Calculated properties

DFT-r2SCAN predicts that FePtAl2 (Fm-3m) has an Im ε_inter at ħω = 0.5 eV of 51, an Im ε_inter at ħω = 0.75 eV of 45, an Im ε_inter at ħω = 1 eV of 38, an Im ε_inter at ħω = 1.25 eV of 33, an Im ε_inter at ħω = 1.5 eV of 28 and an Im ε_inter at ħω = 2 eV of 22.
r²SCAN+rVV10 with HSE06 band edges predicts that Se on Tl's site in Tl2HfSe3 (P21/m) (site 2e at 0.06 0.25 0.16, in the growth that favours it most) has a defect formation energy at the valence band maximum (q = +1) of 0.67 eV and a defect formation energy at the valence band maximum (q = -1) of 0.89 eV.
DFT-r2SCAN predicts that Tb4Zn3Al (Pmmm) has a shear elastic modulus of 37 GPa and a Young's modulus of elasticity of 93 GPa.
r²SCAN+rVV10 with HSE06 band edges gives F_Cl in orthorhombic LiNb6Cl19 (Pmma) (defect at 2f (0.25, 0.5, 0.58), synthesis conditions under which it forms most readily) a formation energy ΔE_f with the Fermi level at the center of the bandgap of 0.56 eV.
PET-MAD-S 1.6 (machine-learned potential) gives CsBeF3 (P212121) (remark: doubtful) a compression modulus of 21 GPa.
DFT (LDA) gives cubic HfZnNiAl (F-43m) a formation energy from the elements of -0.46 eV atom⁻¹.
DFT-r2SCAN gives orthorhombic Nb3Mo2Ir (Cmmm) a Nb 4d PDOS per atom integrated over occupied states of 4.1, a niobium 4d band centre (filled states only, Fermi level at zero) of -2.77 eV, a Mo 4d PDOS per atom integrated over occupied states of 5.3, a molybdenum 4d band centre (filled states only, Fermi level at zero) of -2.33 eV, an Ir 5d PDOS per atom integrated over occupied states of 7.8 and an iridium 5d band centre (filled states only, Fermi level at zero) of -3.77 eV.
r²SCAN+rVV10 predicts that triclinic C15H15FN2O2 (P-1) has a C 2p PDOS per atom integrated over occupied states of 2.7, an occupied C 2p band centre relative to the VBM of -5.26 eV, a H 1s PDOS per atom integrated over occupied states of 0.6, an occupied H 1s band centre relative to the VBM of -5.81 eV, an O 2p PDOS per atom integrated over occupied states of 4.4 and an occupied O 2p band centre relative to the VBM of -4.05 eV.